First-principles data

At the r2SCAN+rVV10 level, MoS2 in P63/mmc shows a layer electron affinity of 4.39 eV, a layer thickness between outermost nuclei of 3.11 Å, a layer strain when freed of 0.0 %, a layer spacing in the crystal of 6.78 Å and a shortest contact between layers of 3.67 Å.